DFT results

Within PBEsol+DMFT, Ge substituting for Co in Mn2CoAl (space group F-43m) (1 in 8) is found to have a largest persistent d-electron local moment in the paramagnet of 3.294 Bohr magnetons and a maximum instantaneous local moment of a d shell of 3.515 Bohr magnetons. CoRu$_{2}$MgC (space group P4/mmm) was studied in PBEsol+DMFT, where its largest persistent d-electron local moment in the paramagnet equals 0.472 Bohr magnetons, its maximum instantaneous local moment of a d shell equals 1.500 Bohr magnetons and its ratio of the quasiparticle effective mass to the band mass equals 1.513. Within PBEsol+DMFT, BiNiO$_{4}$ (space group I4$_{1}$md) is found to have a largest persistent d-electron local moment in the paramagnet of 0.832 Bohr magnetons and a maximum instantaneous local moment of a d shell of 1.384 Bohr magnetons. Within PBEsol+DMFT, NiWP (space group P$\bar{6}$2m) is found to have a largest persistent d-electron local moment in the paramagnet of 0.043 Bohr magnetons, a maximum instantaneous local moment of a d shell of 0.989 Bohr magnetons and a ratio of the quasiparticle effective mass to the band mass of 1.079. Within PBEsol+DMFT, V$_{7}$Nb$_{6}$ (space group R$\bar{3}$m) is found to have a largest persistent d-electron local moment in the paramagnet of 0.191 Bohr magnetons, a maximum instantaneous local moment of a d shell of 1.899 Bohr magnetons and a ratio of the quasiparticle effective mass to the band mass of 1.193. Mo$_{4}$WNb (space group Cmmm) was studied in PBEsol+DMFT, where its largest persistent d-electron local moment in the paramagnet equals 0.079 Bohr magnetons, its maximum instantaneous local moment of a d shell equals 1.742 Bohr magnetons and its ratio of the quasiparticle effective mass to the band mass equals 1.076. Co$_{2}$FeVTa$_{2}$ (space group C2/m) was studied in PBEsol+DMFT, where its largest persistent d-electron local moment in the paramagnet equals 0.318 Bohr magnetons, its maximum instantaneous local moment of a d shell equals 1.823 Bohr magnetons and its ratio of the quasiparticle effective mass to the band mass equals 1.262. Within PBEsol+DMFT, a neutral Ta antisite on the vanadium site (Ta$_{V}$) in VTa$_{3}$N$_{4}$ (space group P$\bar{6}$m2) (32-atom cell) is found to have a largest persistent d-electron local moment in the paramagnet of 0.032 Bohr magnetons and a maximum instantaneous local moment of a d shell of 1.677 Bohr magnetons. Rh$_{2}$LaO$_{6}$ (space group P$\bar{3}$1m) was studied in PBEsol+DMFT, where its largest persistent d-electron local moment in the paramagnet equals 0.573 Bohr magnetons, its maximum instantaneous local moment of a d shell equals 1.496 Bohr magnetons and its ratio of the quasiparticle effective mass to the band mass equals 1.490. FeCo2Ga (space group P4/mmm) was studied in PBEsol+DMFT, where its largest persistent d-electron local moment in the paramagnet equals 2.467 Bohr magnetons and its maximum instantaneous local moment of a d shell equals 2.697 Bohr magnetons. D019 Co$_{3}$W (space group P6$_{3}$/mmc) (-1% biaxial strain in the (0001) plane) was studied in PBEsol+DMFT, where its largest persistent d-electron local moment in the paramagnet equals 0.226 Bohr magnetons, its maximum instantaneous local moment of a d shell equals 1.455 Bohr magnetons and its ratio of the quasiparticle effective mass to the band mass equals 1.514. Within PBEsol+DMFT, ordered Mg$_{1.5}$Zn$_{0.5}$VO$_{4}$ (space group R$\bar{3}$m) (-2.4% uniaxial strain along [0001]) is found to have a largest persistent d-electron local moment in the paramagnet of 0.974 Bohr magnetons and a maximum instantaneous local moment of a d shell of 1.534 Bohr magnetons.